First-principles data

r2SCAN+U run on Fe₂Sr₃O₅ [Immm] finished: splitting between the top valence band and the next same-spin band = 0.00 eV
r2SCAN meta-GGA run on Zr₂FeSrN₄ [Cmcm] finished: formation energy = -1.37 eV/atom
r2SCAN meta-GGA run on β-AuSe [C2/m] finished: spectral reflectance R(λ) at 450 nm = 34 %, spectral reflectance R(λ) at 550 nm = 36 %, spectral reflectance R(λ) at 633 nm = 36 %, spectral reflectance R(λ) at 650 nm = 36 %
r2SCAN+rVV10 run on C₉H₁₄O₃ [P-1] finished: avg. Bader charge (C) = 0.15 e, avg. Bader charge (H) = 0.17 e, avg. Bader charge (O) = -1.22 e
r2SCAN meta-GGA run on AlGa₂Ir₂FeZr₃ [Cm] finished: shear elastic modulus = 82.5 GPa, Young's modulus = 211 GPa, Poisson's coefficient ν = 0.28, ρ = 9.67 g/cc, bulk modulus of elasticity = 158 GPa, universal anisotropy = 0.16
r2SCAN meta-GGA run on Pt₂LaSr [P2₁/m] finished: cell volume per atom = 25.9 A^3/atom
HSEsol run on Zn₂TeS [Cm] finished: calculated direct gap E_g^dir = 2.06 eV, calculated E_gap with SO coupling = 1.94 eV, ρ = 5.17 g/cc, formation energy ΔE_cp relative to the most competing phases = 48 meV/atom; vs observed: ZnS0.5Te0.5 (alloy): band gap = 2.36 eV
r2SCAN+rVV10 run on Sn₂TlAsTe₂ [P-3m1] finished: formation energy = -0.21 eV/atom
HSE12 run on Ga₅As₄Sb [I-4m2] finished: calculated bandgap = 1.30 eV
PET-OMat-S (machine-learned potential) run on PtCo₅Mn₂ [P4mm] finished: wavenumber of the lowest-lying optical phonon at the Brillouin zone centre (negative if imaginary) = 71.74 cm⁻¹
vdW-DF2 run on Ga6AlAsSb6 [R3m] (remark: doubtful: it includes the strain energy of another functional's geometry) finished: formation energy = -0.15 eV/atom
r2SCAN meta-GGA run on W₄Zn₃MgO₁₆ [P2] finished: electron polaron coupling constant α = 2.86, polaron binding energy E_pol (electron) = 205 meV, electron polaron effective mass = 3.0 mₑ, hole Fröhlich parameter α_h = 4.65, polaronic binding energy of a hole = 336 meV, average ħω_LO = 69 meV
DFT (PBEsol) run on LuCoIrGe2 [I-4m2] (remark: without LO-TO splitting) finished: ω_max(Γ) = 308 cm⁻¹
r2SCAN meta-GGA run on Co₁₂Pr₂P₇ [P-6] finished: average volume of praseodymium atoms by Bader partitioning = 16.7 Å3, average volume of cobalt atoms by Bader partitioning = 10.5 Å3, average volume of phosphorus atoms by Bader partitioning = 14.2 Å3
r2SCAN meta-GGA run on V₄ZrS₈ [P6₃/mmc] finished: ΔE_hull = 106 meV/atom, cohesion energy = 4.95 eV/atom, ρ = 3.96 g/cc
r2SCAN+rVV10 run on cubic YN(100) covered by tetragonal ZrSiSe(001) finished: minimum interfacial distance = 3.06 angstrom, interfacial dipole = 1.18 eV
r2SCAN meta-GGA run on Ga₂AgZr [P4/mmm] finished: formation energy = -0.41 eV/atom
a photovoltaic cell's simulation (drift-diffusion, with HSE06's gap and AMSET on r2SCAN's bands) run on HgZn2In4Se9 [C2], light: sun, lifetime: 1, gap: HSE06, bands: semilocal finished: PCE under solar illumination = 18.5 %, Voc (solar illumination) = 0.97 V, short-circuit photocurrent normalised to incident solar power = 235 mA/W, J–V curve fill factor under solar irradiation = 81 %
r2SCAN-L run on HfSi [Fm-3m] finished: electronic DOS in a window of about ±0.4 eV centered on the Fermi energy = 0.255 states/eV per atom
r2SCAN+rVV10 run on SrCaBi4 [Pm] finished: optical dielectric constant (real part, 633 nm) = -3.9, imaginary permittivity ε″ at 633 nm = 16
r2SCAN+U run on CaVC₂O₆ [R-3], absolute temperature 600 K finished: median MFP of heat-carrying phonons = 10 nm, median v_g (heat carriers) = 3.6 km s⁻¹, median relaxation time τ of the heat carriers = 2.3 ps
DD-RSH-CAM+SOC run on C₂H₄N₂Te₂ [P2₁/c] finished: calculated direct gap E_g,dir = 2.480 eV
r2SCAN meta-GGA run on Pt₂Pd₄Mg₂B [I4/mmm] finished: DOS at E_F with SOC = 0.35 per eV per atom
DFT (PBEsol) run on MgP₂ [I4₁22] finished: compression modulus = 48 GPa
r2SCAN meta-GGA run on cubic Y₃KF₁₀ finished: ΔE_hull = 0.0 meV/atom, cohesion energy = 5.87 eV/atom, ρ = 4.29 g/cc; vs observed: density = 4.28 g/cm³ (cubic, 300 K)
r2SCAN + spin-orbit coupling run on Nb₈Cu₂O₂₁ [C2/m] (remark: The undoped crystal's own electrons and holes change the coefficient by 10 μV/K or more up to 10¹⁸ per cm³ at 600 K and up to 10¹⁹ at 900 K, and the second set's often at heavier doping and lower temperature too. Those values, of which some even have their sign reversed, hang on the gap, and on giving electrons and holes the same relaxation time. r2SCAN usually makes a gap too narrow. HSE06 gives these bands a gap of 2.09 eV; The holes are so heavy that they may hop rather than move in bands, which the calculation assumes) finished: σ/τ (undoped, 600 K) = 0.00070 ×10¹⁸ per Ω m s, σ/τ (undoped, 900 K) = 0.022 ×10¹⁸ per Ω m s
PET-OMat-S (machine-learned potential) run on Ni3Cu5In4 [P-3m1], (10-10) surface, 3.7 Å film finished: surface energy per unit area = 1.05 J/m²
r2SCAN shifted to the HSE06 gap run on BiCs₂F₆ [Fm-3m] finished: long-wavelength refractive index = 1.55, ε_∞ = 2.41, index of refraction at 589 nm = 1.57
r2SCAN with HSE06 band edges run on ZnSb₂O₄ [P4₂/mbc], O self-interstitial, in the growth environment that most promotes this defect (remark: further charges may be stable) finished: E_f(q = +2, E_F = E_VBM) = -0.40 eV, E_f(q = +1, E_F = E_VBM) = 0.98 eV, E_f(q = 0, E_F = E_VBM) = 1.88 eV, E_f(q = -2, E_F = E_VBM) = 6.19 eV
r2SCAN+rVV10 run on R-3m CuRhO2(10-14) on P42/mnm SnO2(110) finished: minimum interfacial distance = 1.85 angstrom
r2SCAN meta-GGA run on PuRbF₄ [Pnma] finished: first-neighbor distance r(Pu–F) = 2.29 angstrom, first-neighbor distance r(Rb–F) = 2.70 angstrom
r2SCAN + spin-orbit coupling run on Tb(HCO₂)₃ [R3m], conduction electrons finished: Seebeck coefficient (1e+18 cm⁻³ doping, 900 K) = -734 uV/K, Seebeck coefficient (1e+19 cm⁻³ doping, 900 K) = -536 uV/K, Seebeck coefficient (1e+20 cm⁻³ doping, 900 K) = -339 uV/K, Seebeck coefficient (1e+21 cm⁻³ doping, 900 K) = -158 uV/K